First-principles data

Crystal  Space group  Method  Remark  Total spin moment per formula unit [μB]
ZnMnSrAs  P4/nmm, No. 129  HSE06  another spin order may be lower  4.65
Pt$_{4}$TmNa  F$\bar{4}$3m, No. 216  r2SCAN  4f moments left out  0.00
double perovskite ReNiSr$_{2}$O$_{6}$  -  r2SCAN  -  3.0
Cs12HfSiTe2F16  R-3m  r2SCAN+rVV10  -  0.00
Al$_{2}$Co$_{2}$Y$_{5}$  Pbam, No. 55  r2SCAN  -  0.00
Ca3ScAlSb4  C2/m  r2SCAN  -  0.00
Co$_{4}$MnGe$_{6}$  I$\bar{4}$2m, No. 121  r2SCAN  -  4.96
Al$_{4}$Co$_{5}$Ti$_{3}$  Pmm2, No. 25  PBEsol  another spin order may be lower  0.85
FeNaO$_{2}$  Pna2$_{1}$, No. 33  B3LYP  in its own antiferromagnetic order  0.00
PbIrBaO$_{6}$  P312, No. 149  LDA  -  0.00
orthorhombic PdGe  -  r2SCAN  -  0.00
NiTeO$_{3}$  R$\bar{3}$, No. 148  r2SCAN+rVV10  -  0.00
rock salt YAs  Fm$\bar{3}$m, No. 225  PBE  -  0.00
VPbO$_{3}$  P4/nmm, No. 129  r2SCAN  the magnetic order is undecided  0.00
LaYAg2  P4/mmm  r2SCAN  -  0.00
UPaCs$_{2}$Se$_{4}$  P2/m, No. 10  r2SCAN+rVV10  -  0.00
HgCuKI$_{4}$  I$\bar{4}$, No. 82  r2SCAN+rVV10  -  0.00
Cu$_{15}$Sb$_{4}$BTe$_{20}$  P$\bar{4}$, No. 81  r2SCAN  -  0.00
PdV$_{7}$  Im$\bar{3}$m, No. 229  r2SCAN  -  0.00
Pd$_{3}$Ni$_{5}$  I4/mmm, No. 139  PBE  another spin order may be lower  4.70
LaFe3Al9  C2/m  r2SCAN  -  5.1
CuF$_{3}$  R$\bar{3}$c, No. 167  r2SCANh  -  0.00
PbCrO4  P21/c  r2SCAN  -  0.00
Co$_{4}$Cr  I4/m, No. 87  LDA (VWN)  doubtful  3.79
Nb$_{2}$I$_{7}$  C2, No. 5  r2SCAN+rVV10  -  0.00
NiTe$_{2}$  Pa$\bar{3}$, No. 205  r2SCAN  -  0.00
Y4Al4O11  P1  r2SCAN+rVV10  -  0.00
corundum-type Ti2O3  R-3c  RPBE  -  0.00
VNi$_{23}$Mg$_{12}$O$_{36}$  Amm2, No. 38  r2SCAN+U  the magnetic order is undecided  1.00
V$_{4}$CaS$_{8}$  Cm, No. 8  r2SCAN  the magnetic order is undecided  6.00
Cr$_{2}$TiTeS$_{5}$  Cm, No. 8  HISS  another spin order may be lower  4.53
LiEuP  P63/mmc  PBE  -  7.00